Computed values

We ran r2SCAN+rVV10 on Ba$_2$Te$_3$ (I4$_1$/amd, No. 141) and found that its absorptive part of the interband relative permittivity at 3 eV is 0.67 and its absorptive part of the interband relative permittivity at 5 eV is 9.5. We ran r2SCAN on Ti$_6$InSb$_2$ (P$\bar{6}$2m, No. 189) and found that its absorptive part of the interband relative permittivity at 3 eV is 12 and its absorptive part of the interband relative permittivity at 5 eV is 8.9. When TiRhZn$_2$ (Pmmn, No. 59) is calculated with r2SCAN, the absorptive part of the interband relative permittivity at 0.5 eV is 17, the absorptive part of the interband relative permittivity at 0.75 eV is 18, the absorptive part of the interband relative permittivity at 1 eV is 32, the absorptive part of the interband relative permittivity at 1.25 eV is 37, the absorptive part of the interband relative permittivity at 1.5 eV is 37 and the absorptive part of the interband relative permittivity at 2 eV is 20. When ordered Ba$_{0.5}$Ca$_{0.5}$Pd (R$\bar{3}$m, No. 166) is calculated with r2SCAN, the absorptive part of the interband relative permittivity at 0.5 eV is 30, the absorptive part of the interband relative permittivity at 0.75 eV is 40, the absorptive part of the interband relative permittivity at 1 eV is 30, the absorptive part of the interband relative permittivity at 1.25 eV is 24, the absorptive part of the interband relative permittivity at 1.5 eV is 19 and the absorptive part of the interband relative permittivity at 2 eV is 9.9. We ran r2SCAN on PrSi (Pnma) and found that its absorptive part of the interband relative permittivity at 0.5 eV is 26, its absorptive part of the interband relative permittivity at 0.75 eV is 20, its absorptive part of the interband relative permittivity at 1 eV is 16, its absorptive part of the interband relative permittivity at 1.25 eV is 15, its absorptive part of the interband relative permittivity at 1.5 eV is 19 and its absorptive part of the interband relative permittivity at 2 eV is 15. When ZrNiH (Cmcm, No. 63) is calculated with r2SCAN, the absorptive part of the interband relative permittivity at 0.5 eV is 50, the absorptive part of the interband relative permittivity at 0.75 eV is 38, the absorptive part of the interband relative permittivity at 1 eV is 30, the absorptive part of the interband relative permittivity at 1.25 eV is 25, the absorptive part of the interband relative permittivity at 1.5 eV is 24 and the absorptive part of the interband relative permittivity at 2 eV is 21. When VRuRhGa (F$\bar{4}$3m, No. 216) is calculated with r2SCAN, the absorptive part of the interband relative permittivity at 3 eV is 33 and the absorptive part of the interband relative permittivity at 5 eV is 9.7. When HfRuAl$_5$ (P4/mmm, No. 123) is calculated with r2SCAN, the absorptive part of the interband relative permittivity at 0.5 eV is 43, the absorptive part of the interband relative permittivity at 0.75 eV is 18, the absorptive part of the interband relative permittivity at 1 eV is 16, the absorptive part of the interband relative permittivity at 1.25 eV is 15, the absorptive part of the interband relative permittivity at 1.5 eV is 14 and the absorptive part of the interband relative permittivity at 2 eV is 22. When SrLaPd$_{10}$ (Pmmm, No. 47) is calculated with r2SCAN, the absorptive part of the interband relative permittivity at 0.5 eV is 41, the absorptive part of the interband relative permittivity at 0.75 eV is 32, the absorptive part of the interband relative permittivity at 1 eV is 34, the absorptive part of the interband relative permittivity at 1.25 eV is 38, the absorptive part of the interband relative permittivity at 1.5 eV is 29 and the absorptive part of the interband relative permittivity at 2 eV is 21. When AuBi (Fm$\bar{3}$m, No. 225) is calculated with r2SCAN+rVV10, the absorptive part of the interband relative permittivity at 0.5 eV is 34, the absorptive part of the interband relative permittivity at 0.75 eV is 24, the absorptive part of the interband relative permittivity at 1 eV is 12, the absorptive part of the interband relative permittivity at 1.25 eV is 19, the absorptive part of the interband relative permittivity at 1.5 eV is 24 and the absorptive part of the interband relative permittivity at 2 eV is 27. We ran r2SCAN on ScTi$_2$Nb (P4/mmm, No. 123) and found that its absorptive part of the interband relative permittivity at 3 eV is 15 and its absorptive part of the interband relative permittivity at 5 eV is 8.1. When Ni$_3$AuGe$_6$ (R$\bar{3}$m, No. 166) is calculated with r2SCAN, the absorptive part of the interband relative permittivity at 3 eV is 19 and the absorptive part of the interband relative permittivity at 5 eV is 10.